DFT results

At the r²SCAN + spin-orbit coupling level, phosphorus(III) oxide (P2_1/c) shows a valence-band spin splitting of 0.00 meV, a spin-splitting coefficient α_VB of 0.00 eV Å, a spin-splitting energy ΔE (CB) of 0.00 meV and a k-linear conduction-band spin-splitting coefficient of 0.00 eV Å.

At the r²SCAN + spin-orbit coupling level, ZrSnSi2O7 (C2) shows a valence-band spin splitting of 0.00 meV, a spin-splitting energy ΔE (CB) of 0.00 meV and a k-linear conduction-band spin-splitting coefficient of 0.09 eV Å.

At the r²SCAN + spin-orbit coupling level, BaCaPuO6 (P-31c) shows a valence-band spin splitting of 0.00 meV, a spin-splitting coefficient α_VB of 0.00 eV Å, a spin-splitting energy ΔE (CB) of 0.00 meV and a k-linear conduction-band spin-splitting coefficient of 0.00 eV Å.

According to r²SCAN + spin-orbit coupling, dialuminum triselenide (Cc) has a valence-band spin splitting of 14 meV, a spin-splitting coefficient α_VB of 0.18 eV Å and a spin-splitting energy ΔE (CB) of 0.00 meV.

According to r²SCAN + spin-orbit coupling, AgAuS3 (P2_1/c) has a valence-band spin splitting of 0.00 meV, a spin-splitting coefficient α_VB of 0.00 eV Å, a spin-splitting energy ΔE (CB) of 0.00 meV and a k-linear conduction-band spin-splitting coefficient of 0.00 eV Å.

According to r²SCAN + spin-orbit coupling, C19H15NOS2 (P2_1) has a valence-band spin splitting of 0.00 meV and a spin-splitting energy ΔE (CB) of 0.00 meV.

According to r²SCAN + spin-orbit coupling, LaNb7O12 (P21/c) has a valence-band spin splitting of 0.00 meV, a spin-splitting coefficient α_VB of 0.00 eV Å, a spin-splitting energy ΔE (CB) of 0.00 meV and a k-linear conduction-band spin-splitting coefficient of 0.00 eV Å.

According to r²SCAN + spin-orbit coupling, lithium guanidinate (P2_1/c) has a valence-band spin splitting of 0.00 meV, a spin-splitting coefficient α_VB of 0.00 eV Å, a spin-splitting energy ΔE (CB) of 0.00 meV and a k-linear conduction-band spin-splitting coefficient of 0.00 eV Å.

According to r²SCAN + spin-orbit coupling, potassium lithium molybdate (Cc) has a valence-band spin splitting of 0.00 meV and a spin-splitting energy ΔE (CB) of 16 meV.

At the r²SCAN + spin-orbit coupling level, Rb3In(IO3)6 (P-1) shows a valence-band spin splitting of 0.00 meV, a spin-splitting coefficient α_VB of 0.00 eV Å, a spin-splitting energy ΔE (CB) of 0.00 meV and a k-linear conduction-band spin-splitting coefficient of 0.00 eV Å.

According to r²SCAN + spin-orbit coupling, LiZnH3 (P2_1/m) has a valence-band spin splitting of 0.00 meV, a spin-splitting coefficient α_VB of 0.00 eV Å, a spin-splitting energy ΔE (CB) of 0.00 meV and a k-linear conduction-band spin-splitting coefficient of 0.00 eV Å.

According to r²SCAN + spin-orbit coupling, RbK(OH)2 (I4/m) has a valence-band spin splitting of 0.00 meV, a spin-splitting coefficient α_VB of 0.00 eV Å, a spin-splitting energy ΔE (CB) of 0.00 meV and a k-linear conduction-band spin-splitting coefficient of 0.00 eV Å.